r²SCAN gives Zn5Cu4 in I4/mmm, No. 139 a ⟨q_Bader⟩(Cu) of -0.12 e and a ⟨q_Bader⟩(Zn) of 0.09 e.

r2SCAN+rVV10 gives C8H21NO4S in P-1 a ⟨q_Bader⟩(C) of 0.07 e, a ⟨q_Bader⟩(H) of 0.10 e, a ⟨q_Bader⟩(O) of -1.39 e, a ⟨q_Bader⟩(N) of -1.11 e and a ⟨q_Bader⟩(S) of 4.03 e.